crystal & space group & functional & result \\
\hline
Bi2 Cl7 Se2 & P4/n, tetragonal & r2SCAN+D4 & unit cell volume 1165 Å³; number of atoms in the cell 44; volume per atom 26.47 Å³ \\
ordered Ga$_{0.5}$Al$_{0.5}$N & Pmn2$_{1}$, orthorhombic & LAK & cell volume V 88.96 Å³; number of atoms in the cell 8 \\
In8P2As4BiSb & I-42m & r2SCAN & conventional cell volume 950.3 Å³; number of formula units Z 2 \\
C$_{5}$H$_{11}$NO$_{5}$ & Cc, monoclinic & rVV10 & unit cell volume (Z = 4) 718.8 Å³ \\
VGaO3 & R32 & PBEsol & volume of the conventional unit cell (hexagonal axes, 30 atoms) 294.6 Å³ \\
Pt1 Te5 & P2/m, monoclinic & r2SCAN & unit cell volume (6 atoms) 180.8 Å³ \\
ordered Sn$_{0.5}$Ge$_{0.5}$Bi$_{2}$Te$_{4}$ & C2/m, monoclinic & r2SCAN+rVV10 & unit cell volume 936.0 Å³; number of atoms in the cell 28 \\
F1 Mo1 Te2 & R-3m, rhombohedral & r2SCAN & unit cell volume (hexagonal axes) 278.2 Å³; number of formula units Z 3 \\
Sc2PaMoO8 & Cmmm & r2SCAN & unit-cell volume (Z = 2) 302.6 Å³; volume per atom 12.61 Å³ \\
Au2 Br1 I1 K4 & P2/m, monoclinic & r2SCAN+rVV10 & volume of the unit cell 298.8 Å³; number of formula units Z 1; volume per atom 37.35 Å³ \\
Pb2 S6 Si1 & Ibam, orthorhombic & r2SCAN+rVV10 & volume of the unit cell (36 atoms) 1018 Å³; volume per atom 28.27 Å³ \\
RhPtZnIn & Pmmm & HSE06 & cell volume V (4 atoms) 61.73 Å³ \\